Simulation summary

formula & symmetry & system & theory & energy relative to the unstrained cell [meV/atom] & mean in-plane stress, positive in tension [GPa] \\
\hline
tetragonal MoNi$_5$Al$_4$ & P4/mmm, #123 & ε$_{biax}$ = +1.5% in the (001) plane, all other strains zero & PET-OMat-S (machine-learned potential) & 5.973 & 5.051 \\
cubic AgCr$_4$MnSe$_8$ & F$\bar{4}$3m, #216 & (001) in-plane biaxial strain of -2.4% & PET-OMat-S (machine-learned potential) & 5.979 & -1.736 \\